First-principles data

1. Zr3Co2Ga4 (space group C2/m): r²SCAN plasma frequency 2.22 eV, rms Fermi velocity 2.71 ×10⁵ m/s, resistivity times mean free path 29.5 ×10⁻¹⁶ Ω m², lowest plasma frequency 1.76 eV, highest plasma frequency 2.53 eV, resistivity times mean free path along best axis 23.0 ×10⁻¹⁶ Ω m²
2. orthorhombic GaZn₂CuSr (space group #44): r²SCAN width of hyperbolic range 0.00 eV, mean interband ε2 from 800 to 2500 nm 36
3. tetragonal Bi₂AuY (space group #139): r²SCAN+rVV10 states at Fermi level with spin-orbit coupling 0.38 per eV per atom
4. orthorhombic ScCuBaSe₃ (space group #63), p-type conduction: r²SCAN + SOC (remark: The undoped crystal's own electrons and holes change the coefficient by 10 μV/K or more up to 10¹⁸ per cm³ at 900 K, and the second set's often at heavier doping and lower temperature too. Those values hang on the gap, and on giving electrons and holes the same relaxation time. r2SCAN usually makes a gap too narrow. HSE06 gives these bands a gap of 1.37 eV) highest power factor over relaxation time (with a coefficient of at least 100 microvolt per K, 300 K) 3.5 ×10¹⁰ W/(m K² s)
5. Ba4Pd3Ga (space group Pmm2): r²SCAN interband ε2 (0.5 eV) 42, interband ε2 (0.75 eV) 25, interband ε2 (1 eV) 18, interband ε2 (1.25 eV) 18, interband ε2 (1.5 eV) 14, interband ε2 (2 eV) 10
6. In2HfF11 (space group Ibam): r²SCAN quadrupole coupling size (Hf) 1361 MHz, highest NQR line (Hf) 281 MHz
7. amorphous 59Ta₂O₅-28Al₂O₃-13Bi₂O₃ (mol%): r²SCAN+rVV10 (remark: a learned potential made the glass) harmonic heat capacity (100 K) 0.137 J/(g K), harmonic heat capacity (150 K) 0.200 J/(g K), harmonic heat capacity (200 K) 0.251 J/(g K), harmonic heat capacity (250 K) 0.290 J/(g K), harmonic heat capacity (300 K) 0.320 J/(g K), harmonic heat capacity (400 K) 0.360 J/(g K)
8. monoclinic Ca₄TeS₃ (211) (space group #11): r²SCAN+rVV10 surface energy 0.5 J/m2
9. SrNb4O6 (space group P4/mmm): r²SCAN ratio of the second-greatest to the greatest of the three principal plasma energies 1, share of sunlight that a flat surface absorbs 55 %, transmittance of daylight through a film 10 nm thick 40 %, plasmonic quality −ε1/ε2 at 633 nm 0.00, reflectance at 633 nm 43 %, contrast of the reflectance between polarisations at 633 nm 17 points
10. cubic TlFrF₃ (space group #225): r²SCAN volume 22 Å³/atom
11. monoclinic AuRb₄I₂Cl (space group #10): r²SCAN+rVV10 electron density of states mass 2.0 m_e, effective density of conduction states at 300 K 7.3e+19 per cm³, distance to the next conduction band 0.66 eV, hole mass 4.4 m_e, hole density of states mass 5.6 m_e, effective density of valence states at 300 K 3.3e+20 per cm³
12. MoSSe monolayer (Se side down)/Ca₂N interface: r²SCAN+rVV10 unrelaxed work of separation 1.18 J/m², spacing 2.71 Å, work function of the contact 3.56 eV, change of vacuum level on adding the sheet 1.26 eV
13. BaHfS3 (space group Pm-3m): r²SCAN+rVV10 energy above hull 29 meV/atom, cohesive energy 5.76 eV/atom, density 5.55 g/cm³, formation energy with spin-orbit coupling -2.133 eV/atom
14. CuAl5Se8 (space group C2): r²SCAN rms displacement along one axis at 0 K (Cu) 0.054 Å, rms displacement along one axis at 0 K (Al) 0.053 Å, rms displacement along one axis at 0 K (Se) 0.044 Å
15. rhombohedral AuAg₃Se₂ (space group #155): r²SCAN electron density of states mass 0.29 m_e, effective density of conduction states at 300 K 4e+18 per cm³, distance to the next conduction band 1.11 eV, hole mass 0.93 m_e, hole density of states mass 1.7 m_e, effective density of valence states at 300 K 5.8e+19 per cm³
16. trigonal Pm₂PrN₃ (space group #164): HSE (remark: 4f levels left out) calculated least direct gap 0.73 eV
17. 4H-silicon carbide (space group #186), pair made of Cl replacing C and a Si antisite on the C site (ClC–SiC): r²SCAN binding energy (positive if they attract) (Cl_C(+3) + Si_C(0) → Cl_C–Si_C(+3)) 0.05 eV, binding energy (positive if they attract) (Cl_C(+2) + Si_C(0) → Cl_C–Si_C(+2)) 0.02 eV, binding energy (positive if they attract) (Cl_C(+1) + Si_C(0) → Cl_C–Si_C(+1)) -0.03 eV, binding energy (positive if they attract) (Cl_C(0) + Si_C(0) → Cl_C–Si_C(0)) -0.07 eV, binding energy (positive if they attract) (Cl_C(-1) + Si_C(0) → Cl_C–Si_C(-1)) -0.05 eV
18. monoclinic Ti₇As₄ (space group #12): r²SCAN states at the Fermi level per eV per atom of its element (Ti 3d) 0.92, states at the Fermi level per eV per atom of its element (As 4s) 0.006, states at the Fermi level per eV per atom of its element (As 4p) 0.059
19. hexagonal In₂FeZr₆ (space group #189): r²SCAN Curie Weiss temperature 297 K
20. orthorhombic Pu₂Cs₂Cl₇ (space group #65): r²SCAN+U states at the Fermi level 0.76 per eV per atom
21. tetragonal AgIrCa₂N (space group #123): r²SCAN field gradient Vzz (N) -3.53 ×10²¹ V/m², field gradient's asymmetry (N) 0.00, quadrupole coupling size (N) 1.74 MHz, highest NQR line (N) 1.31 MHz
22. monoclinic VP₄ (vanadium tetraphosphide) (space group #15): r²SCAN nearest neighbours (P–P) 2.19 Å, nearest neighbours (V–P) 2.42 Å
23. monoclinic NaCu₂Se₂O₁₀H₂ (space group #12): r²SCAN electrons per atom (filled shells, Cu 3d) 9.1, band centre from the valence band top (filled shells, Cu 3d) -2.53 eV, electrons per atom (filled shells, H 1s) 0.3, band centre from the valence band top (filled shells, H 1s) -6.81 eV, electrons per atom (filled shells, Se 4p) 1.4, band centre from the valence band top (filled shells, Se 4p) -6.39 eV
24. triclinic C₂₀H₃₂Cl₂CuN₄O₁₂ (space group #2): r²SCAN+rVV10 electron density of states mass 12 m_e, effective density of conduction states at 300 K 1e+21 per cm³, distance to the next conduction band of its spin 0.36 eV, distance to the conduction bottom of the other spin 0.36 eV, hole mass 22 m_e, hole density of states mass 7.5 m_e